Calculated properties

Within DFT-r2SCAN, CsPbSn (P1) is found to have a density of 5.42 g/cm3 and a cohesive energy of 2.53 eV per atom.
manganese sesquioxide (Imm2, No. 44) was studied in r²SCAN+U, where its density equals 4.82 g/cm3, its ΔE vs. competing phases equals 82 meV per atom and its Fermi-level density of states equals 0.08 per eV per atom. Experimentally, Mn2O3 (bixbyite, Tl2O3 type, Ia-3) has a density of 5.032 g/cm³ (298 K, X-ray density).
Li₂PdTl (F-43m, No. 216) was studied in DFT-r2SCAN, where its density equals 8.11 g/cm3, its ΔE vs. competing phases equals -27 meV per atom, its cohesive energy equals 2.72 eV per atom and its Fermi-level density of states equals 0.35 per eV per atom.
Ta₄AsTe₄ (P4/mcc, No. 124) was studied in r²SCAN+rVV10, where its density equals 8.10 g/cm3, its ΔE vs. competing phases equals 125 meV per atom, its cohesive energy equals 5.50 eV per atom and its Fermi-level density of states equals 0.38 per eV per atom.
Within DFT-r2SCAN, calcium azide (C2/m, No. 12) is found to have a density of 2.13 g/cm3 and a cohesive energy of 4.54 eV per atom. When Ca(N3)2 (Fddd) is measured, the density is 2.2 g/cm³.
Na₂CdSe₂ (Cc, No. 9) was studied in DFT-r2SCAN, where its density equals 4.02 g/cm3, its ΔE vs. competing phases equals 24 meV per atom and its cohesive energy equals 2.72 eV per atom.
gunningite (ZnSO₄·H₂O) was studied in DFT-r2SCAN, where its density equals 3.36 g/cm3, its ΔE vs. competing phases equals -27 meV per atom and its cohesive energy equals 4.02 eV per atom. Experimentally, ZnSO4·H2O (C2/c) has a density of 3.28 g/cm³ (288 K).
Mn₅C₂ (C2/c, No. 15) (spin-unpolarized) was studied in DFT-r2SCAN, where its density equals 8.07 g/cm3, its cohesive energy equals 4.23 eV per atom and its Fermi-level density of states equals 0.981 per eV per atom. As measured, Mn5C2 (C2/c) has a density of 7.36 g/cm³ (X-ray).
AlSnO(BO₃) (Pnma, No. 62) was studied in DFT-r2SCAN, where its density equals 4.60 g/cm3, its ΔE vs. competing phases equals -26 meV per atom and its cohesive energy equals 6.03 eV per atom.
Ti2RuBeP2 (P-4m2) was studied in r²SCAN+rVV10, where its density equals 5.82 g/cm3, its cohesive energy equals 5.58 eV per atom and its Fermi-level density of states equals 0.52 per eV per atom.
Within DFT-r2SCAN, titanium nitride (P6₃/mmc, No. 194) is found to have a density of 5.42 g/cm3, a cohesive energy of 6.64 eV per atom and a Fermi-level density of states of 0.46 per eV per atom. As measured, TiN (cubic (fcc), Fm-3m) has a density of 5.4 g/cm³. As measured, TiN (rock-salt, Fm-3m) has a cohesive energy of 6.7 eV per atom.
NaLiWO₄ (Imma, No. 74) was studied in DFT-PBE, where its density equals 5.15 g/cm3, its ΔE vs. competing phases equals 34 meV per atom and its cohesive energy equals 5.56 eV per atom.
K₂AgAuS₂ (Pmma, No. 51) was studied in DFT-r2SCAN, where its density equals 4.57 g/cm3, its ΔE vs. competing phases equals 9 meV per atom and its cohesive energy equals 3.15 eV per atom.
Cu₃Be₇B₂ (R3m, No. 160) was studied in DFT-PBE, where its density equals 4.61 g/cm3, its ΔE vs. competing phases equals 129 meV per atom, its cohesive energy equals 4.08 eV per atom and its Fermi-level density of states equals 0.22 per eV per atom.
Within PBE+U, Fe2SiO4F (C2/c) is found to have a density of 3.79 g/cm3.
TaNbCN (P321, No. 150) (superlattice with a 1 + 1 repeat) was studied in DFT-PBEsol, where its density equals 10.76 g/cm3, its mean nearest-neighbor separation equals 2.098 angstrom, its cell parameter a equals 5.228 angstrom, its lattice constant c equals 5.866 angstrom, its average distance from N to its 5 nearest neighbors equals 2.160 angstrom and its average distance from C to its 5 nearest neighbors equals 2.146 angstrom.